DFT results

Within r2SCAN+rVV10, ZrBr$_{2}$ (P6$_{3}$/mmc, hexagonal) is found to have a formation energy of -1.52 eV/atom. When ZrBr2 (phase not stated) is measured, the formation enthalpy is -418 kJ/mol, or -1.44 eV/atom.

Within r2SCAN+U, Co$_{8}$O(PO$_{4}$)$_{4}$Cl$_{3}$ (P1, triclinic) is found to have a formation energy of -1.84 eV/atom.

Within DFT (r2SCAN), Ti2Nb3Ge3 (P63/mcm) (no spin) is found to have a formation energy of -0.59 eV/atom.

Within DFT (r2SCAN), InPd2Ho Heusler compound is found to have a formation energy of -0.90 eV/atom.

Pd(BF$_{4}$)F$_{3}$ (P3m1, trigonal) was studied in DFT (r2SCAN), where its formation energy equals -2.02 eV/atom.

Within r2SCANh, TiSi2O6 (C2/c) is found to have a formation energy of -3.11 eV/atom.

CaBeBr$_{4}$ (Cmcm, orthorhombic) was studied in rev-vdW-DF2, where its formation energy equals -1.52 eV/atom.

Within r2SCAN+rVV10, AgPd$_{2}$Br$_{5}$ (Fdd2, orthorhombic) (nonmagnetic calculation) is found to have a formation energy of -0.32 eV/atom.